formula  space group  case  method  remark  result
AuInS  P21/c  holes in the valence band  r2SCAN+SOC  The undoped crystal's own electrons and holes change the coefficient by 10 μV/K or more up to 10¹⁸ per cm³ at 900 K, and the second set's often at heavier doping and lower temperature too. Those values hang on the gap, and on giving electrons and holes the same relaxation time. r2SCAN usually makes a gap too narrow. HSE06 gives these bands a gap of 1.37 eV  S at carrier concentration 1e+18 cm⁻³ and T = 900 K 649 μV/K; S at carrier concentration 1e+19 cm⁻³ and T = 900 K 503 μV/K; S at carrier concentration 1e+20 cm⁻³ and T = 900 K 309 μV/K; S at carrier concentration 1e+21 cm⁻³ and T = 900 K 134 μV/K
Sc4SiC2Bi  P-6m2  -  r²SCAN  -  unscreened free-carrier plasma energy ħω_p 4.69 eV; lowest of the three principal unscreened plasma energies 1.21 eV; lowest bulk plasmon energy 14.07 eV; opaque-surface solar absorptance α_sol 47 %; fraction of daylight transmitted by a 10-nm-thick film 32 %; hyperbolic spectral bandwidth Δ(ħω) 0.52 eV
Na2DyHoS4  P2/m  -  r²SCAN  4f levels left out  energy above the ground-state hull 0.0 meV atom⁻¹; crystal density 4.64 g cm⁻³
HfNiPd  I4mm  -  r²SCAN  -  volume-specific absorption cross-section σ_abs/V of a small sphere in H₂O (400–700 nm) 12 μm²/μm³; volume-specific absorption cross-section σ_abs/V of a small sphere in H₂O (700–1350 nm) 7.7 μm²/μm³